DFT results

| Formula | Space group | Theory | Remark | Result |
|---|---|---|---|---|
| In$_2$LaLuO$_6$ | I-42m, No. 121 | SevenNet-l3i5 (machine-learned potential) | - | unit cell volume 274.8 Å³; number of atoms in the cell 20 |
| Nb$_3$Ta$_4$W | P4/mmm, No. 123 | r2SCAN meta-GGA | - | unit cell volume (Z = 1) 141.9 Å³; volume per atom 17.73 Å³ |
| GaSeTeTl | Cm, No. 8 | r2SCAN+D3(BJ) | doubtful: it relaxed to a cell whose proportions differ from the given one's by over 8% | unit cell volume (Z = 2) 227.9 Å³ |
| Bi₃AlSb₂O₁₁ | Pc | r2SCAN meta-GGA | - | unit cell volume (68 atoms) 848.0 Å³ |
| AlInScY | F-43m, No. 216 | HISS | - | unit cell volume 364.9 Å³; number of atoms in the cell 16 |
| AlCr | Pm-3m, No. 221 | HSEsol | not the ground state | unit cell volume 27.43 Å³; number of atoms in the cell 2; volume per atom 13.71 Å³ |
| AlAs$_2$In$_3$N$_2$ | P3m1, No. 156 | r2SCAN meta-GGA | - | unit cell volume 159.7 Å³; number of formula units Z 1 |
| SiZrO4 | Cmmm | DFT (PBEsol) | - | unit cell volume (12 atoms) 123.9 Å³ |
| AuNiSn$_8$ | C222, No. 21 | r2SCAN meta-GGA | - | unit cell volume 481.6 Å³; number of formula units Z 2 |
| As$_4$GdPd$_6$ | P-6m2, No. 187 | PBE+U | - | unit cell volume (Z = 1) 191.1 Å³; volume per atom 17.37 Å³ |
| GaO$_4$Ta | C2/m, No. 12 | r2SCAN meta-GGA | - | unit cell volume 298.3 Å³; number of formula units Z 4 |
| RbBaMnO4 | Pnma | r2SCAN+U | - | unit cell volume 479.1 Å³; number of formula units Z 4; volume per atom 17.11 Å³ |
| GePt$_2$Sr | Cmcm, No. 63 | DFT (PBE) | - | unit cell volume 344.0 Å³; number of formula units Z 4 |
| CuLa$_2$Pd | P4/mmm, No. 123 | PET-OMAD-S (machine-learned potential) | - | unit cell volume (4 atoms) 93.53 Å³ |
| GeNi | C2/m, No. 12 | MACE-MPA-0 (machine-learned potential) | - | unit cell volume (16 atoms) 217.9 Å³ |
| CuIr$_2$Si$_3$Sr$_2$ | Amm2, No. 38 | r2SCAN meta-GGA | - | unit cell volume 302.6 Å³; number of formula units Z 2 |
| InGa4As2Sb3 | Imm2 | DFT-LDA | - | unit cell volume (20 atoms) 531.6 Å³; volume per atom 26.58 Å³ |
| Co$_3$NiRu | Cmcm, No. 63 | SevenNet-l3i5 (machine-learned potential) | - | unit cell volume 228.9 Å³; number of formula units Z 4 |
| S2MoO9 | P4/mmm | DFT (PBE) | - | unit cell volume 140.7 Å³; number of atoms in the cell 12 |
| Li$_2$N$_2$Zr | P-3m1, No. 164 | HSE06 hybrid DFT | - | unit cell volume 50.00 Å³; number of formula units Z 1 |
| InNaO$_4$Si | I-4, No. 82 | DFT (PBEsol) | - | unit cell volume 212.7 Å³; number of atoms in the cell 14; volume per atom 15.19 Å³ |
| Li2SbNbO6 | P4/mmm | DFT (PBE) | - | unit cell volume 122.3 Å³; number of atoms in the cell 10 |
| BeMgTe$_2$ | I-42d, No. 122 | r2SCAN+rVV10 | - | unit cell volume 440.0 Å³; number of atoms in the cell 16; volume per atom 27.50 Å³ |
| I$_6$PbPd | R-3m, No. 166 | r2SCAN meta-GGA | - | unit cell volume (hexagonal axes) 1025 Å³; number of atoms in the cell 24 |